At the DFT-PBEsol level, ordered Sn0.1Si0.9 (space group I-4m2, tetragonal) shows a unit cell volume (20 atoms) of 425.8 Å³.